Calculated properties

## NiCo5 (Cmmm), +1.6% uniaxial strain along [100]
WC results
total magnetic moment per atom: 1.47 μB per atom

## Re2TaS5Se (P3m1)
r2SCAN+SOC results
total magnetic moment per atom: 0.15 μB per atom

## Ba2NpO10P2 (C2/m)
r2SCAN+U results
total magnetic moment per atom: 0.07 μB per atom

## Tl2TcF6 (P-3m1)
DFT-r2SCAN results
total magnetic moment per atom: 0.00 μB per atom

## Mn2SnS6 (C2/m)
r2SCAN+rVV10 results
total magnetic moment per atom: 0.00 μB per atom

## AuRhF6 (C2/m)
r2SCAN+rVV10 results
total magnetic moment per atom: 0.00 μB per atom

## GaCuNaF6 (C2/c)
r2SCAN+U results
total magnetic moment per atom: 0.11 μB per atom

## Co2Pt3Mo3 (Pmm2)
DFT-r2SCAN results
total magnetic moment per atom: 0.44 μB per atom

## GdCuMnGe2 (I-4m2), -3.6% biaxial strain in the (100) plane
PBEsol+U results
total magnetic moment per atom: 2.02 μB per atom

## SrNi4Si (C2/m)
DFT-r2SCAN results
total magnetic moment per atom: 0.00 μB per atom

## VSSe (P3m1)
HISS results
total magnetic moment per atom: 0.33 μB per atom

## MoCu2O5 (C2/m)
DFT-HSE06 results
total magnetic moment per atom: 0.00 μB per atom

## FeNi6Au (P4/mmm)
DFT-r2SCAN results
total magnetic moment per atom: 0.90 μB per atom

## TiPrN2 (Pmmn)
DFT-r2SCAN results
remark: 4f moments left out
total magnetic moment per atom: 0.00 μB per atom

## FeZnRb2Cs4O5 (Cm)
r2SCAN+U results
total magnetic moment per atom: 0.00 μB per atom

## IrSnS4 (P21/m)
r2SCAN+rVV10 results
total magnetic moment per atom: 0.00 μB per atom